formula	space group	method	result
AlB3N4	Imm2, No. 44	PBE+D3(BJ)	conventional cell volume (Z = 2) 164.5 Å³
Eu2Rh3Zn2Al7	Cmcm, No. 63	PBE+U	cell volume (Z = 4) 994.0 Å³